Simulation summary

Formula & Space group & Functional & Mean atomic volume [Å^3/atom] \\
\hline
Ge6Si5Sn3 & R3m, No. 160 & r2SCAN & 24.2 \\